Computed values

formula & symmetry & case & method & result \\
\hline
Sr$_2$Mg$_7$P & No. 147 & wavelength: 850, thickness: 10 & r2SCAN meta-GGA & CIE b* 2; C* 3; flat-surface solar absorptance 20 %; visible light transmission (VLT) at 10 nm film thickness 26 %; width of the photon-energy range with indefinite permittivity 0.34 eV; reflectance contrast between polarisations at 850 nm 16 points \\
CsCl-type CaHg & - & wavelength: 633, thickness: 10 & DFT (PBEsol) & CIE b* 3; C* 4; flat-surface solar absorptance 27 %; visible light transmission (VLT) at 10 nm film thickness 44 %; width of the photon-energy range with indefinite permittivity 0.00 eV; reflectance contrast between polarisations at 633 nm 0 points \\
Li$_5$HgBi & No. 160 & wavelength: 555, thickness: 10 & r2SCAN meta-GGA & CIE b* -4; C* 9; flat-surface solar absorptance 49 %; visible light transmission (VLT) at 10 nm film thickness 32 %; width of the photon-energy range with indefinite permittivity 0.25 eV; reflectance contrast between polarisations at 555 nm 33 points \\
BiNbS2 & P63/mmc & wavelength: 633, thickness: 10 & DFT (PBEsol) & CIE b* -2; C* 5; flat-surface solar absorptance 46 %; visible light transmission (VLT) at 10 nm film thickness 37 %; width of the photon-energy range with indefinite permittivity 0.54 eV; reflectance contrast between polarisations at 633 nm 17 points \\
SrZn2 & Imma & wavelength: 555, thickness: 10 & DFT (PBEsol) & CIE b* 4; C* 4; flat-surface solar absorptance 33 %; visible light transmission (VLT) at 10 nm film thickness 26 %; width of the photon-energy range with indefinite permittivity 0.00 eV; reflectance contrast between polarisations at 555 nm 4 points \\
MgHgIn & No. 99 & wavelength: 300, thickness: 10 & DFT (PBEsol) & CIE b* 0.00; C* 1; flat-surface solar absorptance 11 %; visible light transmission (VLT) at 10 nm film thickness 18 %; width of the photon-energy range with indefinite permittivity 0.00 eV; reflectance contrast between polarisations at 300 nm 4 points \\
BaMg$_2$Al$_3$ & No. 191 & wavelength: 250, thickness: 10 & DFT (PBEsol) & CIE b* -2; C* 2; flat-surface solar absorptance 31 %; visible light transmission (VLT) at 10 nm film thickness 17 %; width of the photon-energy range with indefinite permittivity 0.00 eV; reflectance contrast between polarisations at 250 nm 7 points \\
Ac$_3$In & No. 221 & wavelength: 532, thickness: 10 & DFT (PBEsol) & CIE b* 1; C* 5; flat-surface solar absorptance 32 %; visible light transmission (VLT) at 10 nm film thickness 19 %; width of the photon-energy range with indefinite permittivity 0.00 eV; reflectance contrast between polarisations at 532 nm 0 points \\